| Crystal | Symmetry | Functional | Convex hull distance ΔE$_{hull}$ [meV/atom] | Cohesive energy [eV atom⁻¹] | Electronic density of states at the Fermi level N(E$_{F}$) [per eV per atom] | γ$_{bare}$ [mJ/(mol K²)] | Mass per unit volume [g/cm³] | Formation energy E$_{f}$ calculated with spin–orbit coupling (SOC) [eV atom⁻¹] |
|---|---|---|---|---|---|---|---|---|
| LaAuIn2 | Cmcm | DFT (r2SCAN) | 19 | 3.74 | 0.43 | 4.04 | 9.51 | -0.717 |